formula & space group & case & functional & result \\
\hline
In$_{2}$SiF$_{6}$ & Fmmm, #69 & - & r²SCAN+rVV10 shifted to the HSE06 gap & RI at 589 nm (along a) 2.11; b-axis refractive index at 589 nm 1.84; n$_{c}$(589 nm) 1.84 \\
CaPd$_{2}$Sn intermetallic & P6$_{3}$/mmc, #194 & neutral missing Ca atom, 32-atom cell, from the pure elements & r2SCAN & ΔE$_{f}$ 3.17 eV \\